Crystal & Symmetry & Functional & Lattice constant a [Å] & Lattice constant b [Å] & Lattice constant c [Å] \\
\hline
Fr1 Na2 P1 & Pmmn & r2SCAN & 4.976 & 7.057 & 7.468 \\